1. β-Ga₂O₃ (-201) with a MoP overlayer: r2SCAN interface energy per unit area 1.59 J/m²